Calculated properties

3C-SiC (F-43m)
functional: a model fitted to full electron-phonon transport (PBEsol, on bands fitted to HSE06's)
maximum n-type power factor (direction-averaged, from a model fitted to full matrix elements): 130 μW/(cm K²)

Ni2CoSb (P4/mmm)
functional: r2SCAN
interband contribution to ε_2 at 3 eV: 11
interband contribution to ε_2 at 5 eV: 9.0

Pd12CuAu3 (No. 123)
functional: r2SCAN
ρλ product along the least favorable axis: 9.79 ×10⁻¹⁶ Ω m²
spin polarisation of the current: 10 %

LaInTeO6 (No. 163)
functional: r2SCAN
average on-site harmonic force constant for lanthanum: 147 N/m
average on-site harmonic force constant for indium: 292 N/m
average on-site harmonic force constant for tellurium: 733 N/m
average on-site harmonic force constant for oxygen: 209 N/m

HfPd5Bi2 (I4/mmm), (001) surface
functional: r2SCAN
surface energy γ: 0.1 J/m^2

MnZn2CoSe4 (No. 111), ε_[001] = +1.5%, uniaxial
functional: HSE03
maximum local spin moment: 4.415 Bohr magnetons
strain energy E_s: 0.771 meV per atom
uniaxial stress (+ tensile, − compressive): 0.677 GPa

SrPdSn4 (No. 63)
functional: r2SCAN
optical dielectric constant (real part, 633 nm): -16
imaginary dielectric function ε_2(633 nm): 21

cubic indium arsenide (110)/cubic bismuth orthosilicate (110) heterointerface
functional: r²SCAN+rVV10 with HSE06 band edges
ΔE_v (InAs relative to Bi4Si3O12): 2.60 eV
ΔE_c (InAs relative to Bi4Si3O12): -1.95 eV